Calculations on Li9Pb7 (space group P4/mmm) with r2SCAN yield a net moment per formula unit of 0.00 μB.
With r²SCAN+U, we obtain for Ac4NiMn3O12 (space group I41/a) a total magnetic moment per formula unit of 13.0 μB.
With r2SCAN, we obtain for BeB2C2 (space group Pm) a total magnetic moment of 0.00 μB per formula unit.
Calculations on NaFe2CuAs2 (space group P4/nmm) with r2SCAN yield a total spin moment per formula unit of 0.00 μB.
With HSE06, we obtain for Ag2PdPtS4 (space group C2/m) a magnetic moment per formula unit of 0.00 μB.
Calculations on Nd8Ti8O19Se9 (space group P4/mmm) with r2SCAN (remark: 4f moments left out) yield a net magnetic moment per formula unit of 0.00 μB.
With r²SCAN+rVV10, we obtain for Ag2CdSiS4 (space group Pc) a magnetic moment of 0.00 μB/formula unit.
With r²SCAN+rVV10, we obtain for Si2O3Br2 (space group Cmcm) a total spin moment of 0.00 μB/formula unit.
Calculations on Mn2In2O7 (space group Fd-3m) with r2SCAN yield a net moment per formula unit of 6.00 μB.
With r2SCAN, we obtain for Hf2TiCo2Si3 (space group Cmcm) (remark: the magnetic order is undecided) a net magnetic moment per formula unit of 0.00 μB.
With HSE06, we obtain for Mg4ZnO5 (space group I4/mmm) a magnetic moment per formula unit of 0.00 μB.
With PBE, we obtain for Cr2AlNbTe6 (space group R3) (remark: another spin order may be lower) a magnetic moment per formula unit of 4.11 μB.